With r2SCAN+rVV10, we obtain for Pb2Cu3O2(NO3)2(SeO3)2 (space group Cmc21) a vibrational entropy (50 K) of 69 J/(mol K), a vibrational entropy (100 K) of 191 J/(mol K), a vibrational entropy (200 K) of 389 J/(mol K), a vibrational entropy (298 K) of 540 J/(mol K), a vibrational entropy (600 K) of 867 J/(mol K) and a vibrational entropy (1000 K) of 1138 J/(mol K). Calculations on orthorhombic In2CaO4 (space group Pnma, no. 62) with DFT-r2SCAN yield a vibrational entropy (50 K) of 8.4 J/(mol K), a vibrational entropy (100 K) of 35.0 J/(mol K), a vibrational entropy (200 K) of 96.6 J/(mol K), a vibrational entropy (298 K) of 149.1 J/(mol K), a vibrational entropy (600 K) of 257.6 J/(mol K) and a vibrational entropy (1000 K) of 343.7 J/(mol K). Calculations on monoclinic BiLaCaSrO6 (space group Pc, no. 7) with DFT-r2SCAN yield a vibrational entropy (50 K) of 20 J/(mol K), a vibrational entropy (100 K) of 69 J/(mol K), a vibrational entropy (200 K) of 164 J/(mol K), a vibrational entropy (298 K) of 241 J/(mol K), a vibrational entropy (600 K) of 398 J/(mol K) and a vibrational entropy (1000 K) of 522 J/(mol K). Calculations on YMgAg (space group P-62m) with DFT-r2SCAN yield a vibrational entropy (50 K) of 16.2 J/(mol K), a vibrational entropy (100 K) of 45.9 J/(mol K), a vibrational entropy (200 K) of 89.1 J/(mol K), a vibrational entropy (298 K) of 117.0 J/(mol K), a vibrational entropy (600 K) of 168.3 J/(mol K) and a vibrational entropy (1000 K) of 206.1 J/(mol K). With r2SCAN+U, we obtain for monoclinic VScSbO6 (space group C2/c, no. 15) a vibrational entropy (50 K) of 5.4 J/(mol K), a vibrational entropy (100 K) of 27.9 J/(mol K), a vibrational entropy (200 K) of 88.2 J/(mol K), a vibrational entropy (298 K) of 145.8 J/(mol K), a vibrational entropy (600 K) of 278.1 J/(mol K) and a vibrational entropy (1000 K) of 386.1 J/(mol K). Calculations on rhombohedral Sb2Te2Se (space group R3m, no. 160) with r2SCAN+rVV10 yield a vibrational entropy (50 K) of 49.0 J/(mol K), a vibrational entropy (100 K) of 112.5 J/(mol K), a vibrational entropy (200 K) of 192.0 J/(mol K), a vibrational entropy (298 K) of 240.5 J/(mol K), a vibrational entropy (600 K) of 326.5 J/(mol K) and a vibrational entropy (1000 K) of 390.0 J/(mol K). With DFT-r2SCAN, we obtain for monoclinic Be2RbP3O10 (space group C2/c, no. 15) a vibrational entropy (50 K) of 26 J/(mol K), a vibrational entropy (100 K) of 72 J/(mol K), a vibrational entropy (200 K) of 163 J/(mol K), a vibrational entropy (298 K) of 245 J/(mol K), a vibrational entropy (600 K) of 446 J/(mol K) and a vibrational entropy (1000 K) of 629 J/(mol K). With DFT-r2SCAN, we obtain for monoclinic ZrSc3O6 (space group P21/m, no. 11) a vibrational entropy (50 K) of 4 J/(mol K), a vibrational entropy (100 K) of 27 J/(mol K), a vibrational entropy (200 K) of 97 J/(mol K), a vibrational entropy (298 K) of 165 J/(mol K), a vibrational entropy (600 K) of 315 J/(mol K) and a vibrational entropy (1000 K) of 437 J/(mol K). With r2SCAN+rVV10, we obtain for AgI (space group P63mc) a vibrational entropy (50 K) of 28.6 J/(mol K), a vibrational entropy (100 K) of 56.2 J/(mol K), a vibrational entropy (200 K) of 88.6 J/(mol K), a vibrational entropy (298 K) of 108.2 J/(mol K), a vibrational entropy (600 K) of 142.8 J/(mol K) and a vibrational entropy (1000 K) of 168.2 J/(mol K). Experimentally, AgI (phase not stated) has a standard entropy of 116 J/(mol K) (298 K). With DFT-r2SCAN, we obtain for orthorhombic BiSr3O3Cl3 (space group Pnma, no. 62) a vibrational entropy (50 K) of 43 J/(mol K), a vibrational entropy (100 K) of 120 J/(mol K), a vibrational entropy (200 K) of 242 J/(mol K), a vibrational entropy (298 K) of 327 J/(mol K), a vibrational entropy (600 K) of 491 J/(mol K) and a vibrational entropy (1000 K) of 616 J/(mol K). Calculations on monoclinic Cu2Al6O17B4 (space group Cm, no. 8) with DFT-r2SCAN yield a vibrational entropy (50 K) of 17 J/(mol K), a vibrational entropy (100 K) of 67 J/(mol K), a vibrational entropy (200 K) of 212 J/(mol K), a vibrational entropy (298 K) of 360 J/(mol K), a vibrational entropy (600 K) of 731 J/(mol K) and a vibrational entropy (1000 K) of 1061 J/(mol K). With DFT-r2SCAN, we obtain for monoclinic PtCu2Er2Ba3O10 (space group C2/m, no. 12) a vibrational entropy (50 K) of 40 J/(mol K), a vibrational entropy (100 K) of 131 J/(mol K), a vibrational entropy (200 K) of 306 J/(mol K), a vibrational entropy (298 K) of 443 J/(mol K), a vibrational entropy (600 K) of 725 J/(mol K) and a vibrational entropy (1000 K) of 949 J/(mol K). With DFT-r2SCAN, we obtain for Sr2SnO2S2 (space group C2/m) a vibrational entropy (50 K) of 19.6 J/(mol K), a vibrational entropy (100 K) of 64.4 J/(mol K), a vibrational entropy (200 K) of 142.8 J/(mol K), a vibrational entropy (298 K) of 200.9 J/(mol K), a vibrational entropy (600 K) of 314.3 J/(mol K) and a vibrational entropy (1000 K) of 401.8 J/(mol K). With DFT-r2SCAN, we obtain for ilmenite NaSbO3 (space group R-3, no. 148) a vibrational entropy (50 K) of 5.5 J/(mol K), a vibrational entropy (100 K) of 22.5 J/(mol K), a vibrational entropy (200 K) of 60.5 J/(mol K), a vibrational entropy (298 K) of 94.5 J/(mol K), a vibrational entropy (600 K) of 168.5 J/(mol K) and a vibrational entropy (1000 K) of 229.5 J/(mol K). With r2SCAN+U, we obtain for tetragonal FeNiTeO6 (space group P42nm, no. 102) a vibrational entropy (50 K) of 5.4 J/(mol K), a vibrational entropy (100 K) of 27.9 J/(mol K), a vibrational entropy (200 K) of 90.9 J/(mol K), a vibrational entropy (298 K) of 150.3 J/(mol K), a vibrational entropy (600 K) of 283.5 J/(mol K) and a vibrational entropy (1000 K) of 392.4 J/(mol K). With DFT-r2SCAN, we obtain for GaAsO4 (space group C2221) a vibrational entropy (50 K) of 13.2 J/(mol K), a vibrational entropy (100 K) of 37.2 J/(mol K), a vibrational entropy (200 K) of 82.8 J/(mol K), a vibrational entropy (298 K) of 120.6 J/(mol K), a vibrational entropy (600 K) of 205.2 J/(mol K) and a vibrational entropy (1000 K) of 276.0 J/(mol K). With DFT-r2SCAN, we obtain for Be2GeSiN4 (space group I-4) a vibrational entropy (50 K) of 0.8 J/(mol K), a vibrational entropy (100 K) of 7.2 J/(mol K), a vibrational entropy (200 K) of 34.4 J/(mol K), a vibrational entropy (298 K) of 68.8 J/(mol K), a vibrational entropy (600 K) of 167.2 J/(mol K) and a vibrational entropy (1000 K) of 257.6 J/(mol K). Calculations on perovskite CoTmO3 with r2SCAN+U yield a vibrational entropy (50 K) of 5.0 J/(mol K), a vibrational entropy (100 K) of 19.5 J/(mol K), a vibrational entropy (200 K) of 54.0 J/(mol K), a vibrational entropy (298 K) of 86.5 J/(mol K), a vibrational entropy (600 K) of 160.0 J/(mol K) and a vibrational entropy (1000 K) of 220.5 J/(mol K). With DFT-r2SCAN, we obtain for orthorhombic FeTaSi (space group Pnma, no. 62) a vibrational entropy (50 K) of 5.1 J/(mol K), a vibrational entropy (100 K) of 21.6 J/(mol K), a vibrational entropy (200 K) of 53.7 J/(mol K), a vibrational entropy (298 K) of 78.3 J/(mol K), a vibrational entropy (600 K) of 126.9 J/(mol K) and a vibrational entropy (1000 K) of 164.4 J/(mol K). Calculations on MgRhF6 (space group R-3) with DFT-r2SCAN yield a vibrational entropy (50 K) of 11.2 J/(mol K), a vibrational entropy (100 K) of 44.0 J/(mol K), a vibrational entropy (200 K) of 115.2 J/(mol K), a vibrational entropy (298 K) of 174.4 J/(mol K), a vibrational entropy (600 K) of 298.4 J/(mol K) and a vibrational entropy (1000 K) of 396.8 J/(mol K). Calculations on pyrochlore Tc2Nd2O7 with DFT-r2SCAN yield a vibrational entropy (50 K) of 16 J/(mol K), a vibrational entropy (100 K) of 57 J/(mol K), a vibrational entropy (200 K) of 147 J/(mol K), a vibrational entropy (298 K) of 226 J/(mol K), a vibrational entropy (600 K) of 393 J/(mol K) and a vibrational entropy (1000 K) of 527 J/(mol K). Calculations on triclinic Fe2(C2O4)(HPO4)2·2H2O (space group P-1, no. 2) with r2SCAN+U+rVV10 yield a vibrational entropy (50 K) of 23 J/(mol K), a vibrational entropy (100 K) of 83 J/(mol K), a vibrational entropy (200 K) of 221 J/(mol K), a vibrational entropy (298 K) of 346 J/(mol K), a vibrational entropy (600 K) of 645 J/(mol K) and a vibrational entropy (1000 K) of 915 J/(mol K). Calculations on orthorhombic PdBa2H4 (space group Pnma, no. 62) with DFT-r2SCAN yield a vibrational entropy (50 K) of 29.4 J/(mol K), a vibrational entropy (100 K) of 70.0 J/(mol K), a vibrational entropy (200 K) of 127.4 J/(mol K), a vibrational entropy (298 K) of 170.1 J/(mol K), a vibrational entropy (600 K) of 264.6 J/(mol K) and a vibrational entropy (1000 K) of 345.1 J/(mol K). Calculations on ε-Cu3Sb (space group Pmmn, no. 59) with DFT-r2SCAN yield a vibrational entropy (50 K) of 24.0 J/(mol K), a vibrational entropy (100 K) of 66.8 J/(mol K), a vibrational entropy (200 K) of 126.8 J/(mol K), a vibrational entropy (298 K) of 164.8 J/(mol K), a vibrational entropy (600 K) of 233.6 J/(mol K) and a vibrational entropy (1000 K) of 284.0 J/(mol K).